r2SCAN+D4 predicts that BiAsO3 (Pnn2) has a conventional cell volume of 312.6 Å³ and a number of atoms in the cell of 20.

PBEsol gives BAl3P3Sb (Amm2) a conventional cell volume (Z = 2) of 318.1 Å³.

PBEsol predicts that gaspéite (NiCO3) (remark: not the ground state) has a conventional cell volume (hexagonal axes) of 261.6 Å³ and a number of atoms in the cell of 30.

HSE06+D3 predicts that RhSbSe4 (C2/m) has a conventional cell volume of 282.6 Å³ and a number of atoms in the cell of 12.

r2SCAN+rVV10 gives In4GeSb2Te (I-42m) a conventional cell volume (Z = 2) of 536.3 Å³.

r2SCAN+rVV10 gives andradite garnet Ca3Fe2Si3O12 a conventional cell volume of 1741 Å³ and a number of atoms in the cell of 160.

PET-OMat-S (machine-learned potential) predicts that Ag8Ge (I4/mmm) has a conventional cell volume (Z = 2) of 321.2 Å³ and a volume per atom of 17.85 Å³.

PBE predicts that SnSi3Ge4 (I-42m) has a conventional cell volume of 381.5 Å³ and a number of formula units Z of 2.

rVV10 predicts that Bi5SbSe2Te7 (P3m1) has a conventional cell volume (Z = 1) of 515.4 Å³.

r2SCAN predicts that GaOsO4 (P21/c) has a conventional cell volume of 125.9 Å³, a number of formula units Z of 2 and a volume per atom of 10.49 Å³.

r2SCAN+rVV10 gives Ag5Ni3 (P2/m) a conventional cell volume (8 atoms) of 115.1 Å³.

r2SCAN predicts that Cu6TiVSe8 (P-4m2) has a conventional cell volume of 354.7 Å³, a number of formula units Z of 1 and a volume per atom of 22.17 Å³.

r2SCAN predicts that VNbMo6 (Amm2) has a conventional cell volume (16 atoms) of 249.3 Å³ and a volume per atom of 15.58 Å³.

PBEsol+D3 predicts that H3SBr (R3m) (remark: doubtful: it relaxed to a cell whose proportions differ from the given one's by over 8%) has a conventional cell volume (hexagonal axes, Z = 3) of 203.3 Å³ and a volume per atom of 13.56 Å³.

r2SCAN predicts that LuScRh8B8 (P-4m2) has a conventional cell volume (18 atoms) of 204.1 Å³.

r2SCAN gives InSbO4 (I41md) a conventional cell volume of 294.5 Å³, a number of atoms in the cell of 24 and a volume per atom of 12.27 Å³.